Calculated properties

Crystal  Symmetry  Case  Method  Remark  Result
LaYCu2O4  P-3m1  holes  r2SCAN+SOC  -  Seebeck coefficient at 900 K and a carrier concentration of 1e+18 cm⁻³ 903 uV/K; Seebeck coefficient at 900 K and a carrier concentration of 1e+19 cm⁻³ 705 uV/K; Seebeck coefficient at 900 K and a carrier concentration of 1e+20 cm⁻³ 506 uV/K; Seebeck coefficient at 900 K and a carrier concentration of 1e+21 cm⁻³ 308 uV/K
YAlTiO$_{5}$  Pbam  electron transport  HSE06+SOC  -  Seebeck coefficient at 900 K and a carrier concentration of 1e+18 cm⁻³ -703 uV/K; Seebeck coefficient at 900 K and a carrier concentration of 1e+19 cm⁻³ -505 uV/K; Seebeck coefficient at 900 K and a carrier concentration of 1e+20 cm⁻³ -309 uV/K; Seebeck coefficient at 900 K and a carrier concentration of 1e+21 cm⁻³ -130 uV/K
SnHPO$_{3}$  Cc  electron transport  r2SCAN+SOC  -  Seebeck coefficient at 900 K and a carrier concentration of 1e+18 cm⁻³ -791 uV/K; Seebeck coefficient at 900 K and a carrier concentration of 1e+19 cm⁻³ -593 uV/K; Seebeck coefficient at 900 K and a carrier concentration of 1e+20 cm⁻³ -395 uV/K; Seebeck coefficient at 900 K and a carrier concentration of 1e+21 cm⁻³ -199 uV/K
orthorhombic ZnB4O7  Cmcm  hole carriers  r2SCAN+SOC  -  Seebeck coefficient at 900 K and a carrier concentration of 1e+18 cm⁻³ 750 uV/K; Seebeck coefficient at 900 K and a carrier concentration of 1e+19 cm⁻³ 552 uV/K; Seebeck coefficient at 900 K and a carrier concentration of 1e+20 cm⁻³ 355 uV/K; Seebeck coefficient at 900 K and a carrier concentration of 1e+21 cm⁻³ 170 uV/K
AgBiSeS  P6$_{3}$mc  hole transport  HSE06+SOC  -  Seebeck coefficient at 900 K and a carrier concentration of 1e+18 cm⁻³ -63 uV/K; Seebeck coefficient at 900 K and a carrier concentration of 1e+19 cm⁻³ 570 uV/K; Seebeck coefficient at 900 K and a carrier concentration of 1e+20 cm⁻³ 419 uV/K; Seebeck coefficient at 900 K and a carrier concentration of 1e+21 cm⁻³ 223 uV/K
In$_{2}$SiS$_{3}$  P$\bar{1}$  hole transport  r2SCAN+SOC  -  Seebeck coefficient at 900 K and a carrier concentration of 1e+18 cm⁻³ 694 uV/K; Seebeck coefficient at 900 K and a carrier concentration of 1e+19 cm⁻³ 497 uV/K; Seebeck coefficient at 900 K and a carrier concentration of 1e+20 cm⁻³ 301 uV/K; Seebeck coefficient at 900 K and a carrier concentration of 1e+21 cm⁻³ 118 uV/K
γ-CaSO$_{4}$  P6$_{2}$22  electron transport  HSE06+SOC  -  Seebeck coefficient at 900 K and a carrier concentration of 1e+18 cm⁻³ -578 uV/K; Seebeck coefficient at 900 K and a carrier concentration of 1e+19 cm⁻³ -380 uV/K; Seebeck coefficient at 900 K and a carrier concentration of 1e+20 cm⁻³ -192 uV/K; Seebeck coefficient at 900 K and a carrier concentration of 1e+21 cm⁻³ -63 uV/K
half-Heusler ErPdSb  -  electron transport  r2SCAN+SOC  The undoped crystal's own electrons and holes change the coefficient by 10 μV/K or more up to 10¹⁸ per cm³ at 300 K, up to 10²⁰ at 600 K and up to 10²⁰ at 900 K, and the second set's often at heavier doping and lower temperature too. Those values, of which some even have their sign reversed, hang on the gap, and on giving electrons and holes the same relaxation time. In the DFT code and without spin-orbit coupling, HSE06 gives these bands a gap of 0.43 eV  Seebeck coefficient at 900 K and a carrier concentration of 1e+18 cm⁻³ 16 uV/K; Seebeck coefficient at 900 K and a carrier concentration of 1e+19 cm⁻³ -21 uV/K; Seebeck coefficient at 900 K and a carrier concentration of 1e+20 cm⁻³ -227 uV/K; Seebeck coefficient at 900 K and a carrier concentration of 1e+21 cm⁻³ -132 uV/K
BaGe2F6  C2/c  holes  r2SCAN+SOC  -  Seebeck coefficient at 900 K and a carrier concentration of 1e+18 cm⁻³ 752 uV/K; Seebeck coefficient at 900 K and a carrier concentration of 1e+19 cm⁻³ 554 uV/K; Seebeck coefficient at 900 K and a carrier concentration of 1e+20 cm⁻³ 356 uV/K; Seebeck coefficient at 900 K and a carrier concentration of 1e+21 cm⁻³ 164 uV/K
GeO$_{2}$  Ama2  electron transport  HSE06+SOC  -  Seebeck coefficient at 900 K and a carrier concentration of 1e+18 cm⁻³ -544 uV/K; Seebeck coefficient at 900 K and a carrier concentration of 1e+19 cm⁻³ -347 uV/K; Seebeck coefficient at 900 K and a carrier concentration of 1e+20 cm⁻³ -164 uV/K
PrAlH$_{6}$  R$\bar{3}$m  electron transport  DFT-HSE06  -  Seebeck coefficient at 900 K and a carrier concentration of 1e+18 cm⁻³ -637 uV/K; Seebeck coefficient at 900 K and a carrier concentration of 1e+19 cm⁻³ -441 uV/K; Seebeck coefficient at 900 K and a carrier concentration of 1e+20 cm⁻³ -261 uV/K; Seebeck coefficient at 900 K and a carrier concentration of 1e+21 cm⁻³ -117 uV/K
cubic HfP$_{2}$O$_{7}$  Pa$\bar{3}$  hole transport  HSE06+SOC  The holes are so heavy that they may hop rather than move in bands, which the calculation assumes  Seebeck coefficient at 900 K and a carrier concentration of 1e+18 cm⁻³ 860 uV/K; Seebeck coefficient at 900 K and a carrier concentration of 1e+19 cm⁻³ 662 uV/K; Seebeck coefficient at 900 K and a carrier concentration of 1e+20 cm⁻³ 463 uV/K; Seebeck coefficient at 900 K and a carrier concentration of 1e+21 cm⁻³ 266 uV/K